Computed values

We ran r2SCAN meta-GGA on tetragonal LaPd₂Au₄ [I4/mmm, #139] and found that its unscreened Drude ħω_p is 4.35 eV, its lowest unscreened intraband plasma energy over electric-field directions is 2.95 eV, its lowest plasmon energy is 21.87 eV, its plasmonic figure of merit −ε′/ε″ at 633 nm is 0.30, its opaque-surface solar absorptance α_sol is 41 % and its light transmittance τ_v of a 10 nm layer is 31 %. When tetragonal Sc₄NiAl₃ [P4/mmm, #123] is calculated with r2SCAN meta-GGA, the unscreened Drude ħω_p is 3.45 eV, the lowest unscreened intraband plasma energy over electric-field directions is 3.02 eV, the lowest plasmon energy is 14.41 eV, the plasmonic figure of merit −ε′/ε″ at 633 nm is 0.02, the opaque-surface solar absorptance α_sol is 45 % and the light transmittance τ_v of a 10 nm layer is 23 %. We ran r2SCAN meta-GGA on tetragonal BaZn₂AlSn [I4mm, #107] and found that its unscreened Drude ħω_p is 4.52 eV, its lowest unscreened intraband plasma energy over electric-field directions is 4.18 eV, its lowest plasmon energy is 11.53 eV, its opaque-surface solar absorptance α_sol is 44 %, its light transmittance τ_v of a 10 nm layer is 20 % and its hyperbolic bandwidth is 0.00 eV. We ran r2SCAN meta-GGA on tetragonal TiTa₃Ir₄ [P4/mmm, #123] and found that its unscreened Drude ħω_p is 6.11 eV, its lowest unscreened intraband plasma energy over electric-field directions is 5.02 eV, its lowest plasmon energy is 14.40 eV, its opaque-surface solar absorptance α_sol is 41 %, its light transmittance τ_v of a 10 nm layer is 18 % and its hyperbolic bandwidth is 0.00 eV.